Computed values

DFT (r2SCAN) run on Ca2NiIn3 (Pmm2) finished: E_f = -0.39 eV per atom